* lanthanum titanium tantalum oxide LaTiTa₃O₁₁ in C2, no. 5: r2SCAN electron band mass 6.50 m_e